Calculated properties

formula; space group; experimental value; method; lattice vibrational entropy at 50 K [J/(mol K)]; lattice vibrational entropy at 100 K [J/(mol K)]; lattice vibrational entropy at 200 K [J/(mol K)]; lattice vibrational entropy at 298 K [J/(mol K)]; lattice vibrational entropy at 600 K [J/(mol K)]; lattice vibrational entropy at 1000 K [J/(mol K)]
MgHgSe2; Pmn21; -; r²SCAN+rVV10; 37.2; 74.8; 130.0; 166.8; 234.4; 284.8
RuSrF6; #5; -; r²SCAN; 24.0; 70.4; 152.8; 215.2; 341.6; 440.8
laurionite (PbOHCl); -; -; r²SCAN; 24.4; 53.2; 95.2; 124.4; 182.8; 228.4
SnHgAg2TeS3; #8; -; r²SCAN+rVV10; 85.6; 164.0; 274.4; 347.2; 482.4; 583.2
Ni2B; #140; standard entropy = 66.3 J/(mol K) (tetragonal, 298 K); r²SCAN; 2.1; 12.6; 39.0; 61.5; 108.3; 145.5
ordered Ge0.25Si0.75; #115; -; r²SCAN; 1.3; 5.3; 14.1; 21.6; 37.3; 49.6
SrBa5Te6; #12; -; r²SCAN+rVV10; 119; 278; 472; 589; 797; 949
CaSe2; #140; -; r²SCAN; 12.9; 40.8; 83.4; 111.3; 162.3; 200.4